DFT results

Q: What does r2SCAN+rVV10 give for Tm2NCl3 [C2/m]?
A: The ΔEf is -2.55 eV atom⁻¹.

Task: estimate the MS-PBEl result for AlAsSiS [P3m1] (remark: doubtful: it includes the strain energy of another functional's geometry).
Answer: ΔEf -0.51 eV atom⁻¹

Task: estimate the r²SCAN result for tetragonal NiCoIr2Ge8 [I4/mmm].
Answer: ΔEf -0.14 eV atom⁻¹

Q: What does rVV10 give for triclinic BiSb3P4S4 [P1]?
A: The ΔEf is -0.10 eV atom⁻¹.

Task: estimate the r²SCAN result for tetragonal ZrZn2O4 [P4322].
Answer: ΔEf -2.45 eV atom⁻¹

Task: estimate the vdW-DF-cx result for stannite ZnCu2GeSe4 [I-42m].
Answer: ΔEf -0.31 eV atom⁻¹

Q: What does r²SCAN give for rhombohedral In2MgBa4 [R-3m]?
A: The ΔEf is -0.33 eV atom⁻¹.

Task: estimate the r²SCAN result for orthorhombic InAu3Mg2Sr3 [Amm2].
Answer: ΔEf -0.66 eV atom⁻¹

Task: estimate the LDA result for Cd4SeS2Te [Pm].
Answer: ΔEf -0.55 eV atom⁻¹

Q: What does r²SCAN give for monoclinic V2MgO6 [C2/c]?
A: The ΔEf is -2.68 eV atom⁻¹.
As measured, V2MgO6 (C2/m) has a formation enthalpy of -526.19 kcal/mol, or -2.5353 eV/atom (298 K).

Task: estimate the r²SCAN result for GaZr4S8 [F-43m].
Answer: ΔEf -1.62 eV atom⁻¹

Task: estimate the r²SCAN result for tetragonal Fe2ThGe2 [I4/mmm].
Answer: ΔEf -0.43 eV atom⁻¹